Calculations on Er2Si2O7 (erbium pyrosilicate) in C2/m with r²SCAN yield a cell volume V of 279.8 Å³ and a number of atoms in the cell of 22.
With rVV10, we obtain for hcp Ru in P63/mmc a unit cell volume of 28.30 Å³, a number of atoms in the cell of 2 and a volume per atom of 14.15 Å³.
Calculations on cubic cadmium(II) telluride with PBE yield a volume of the unit cell of 291.2 Å³, a number of atoms in the cell of 8 and a volume per atom of 36.40 Å³.
Calculations on CaMg2BN3 in P63/mmc with PBEsol yield a volume of the unit cell of 198.7 Å³, a number of formula units Z of 2 and a volume per atom of 14.20 Å³.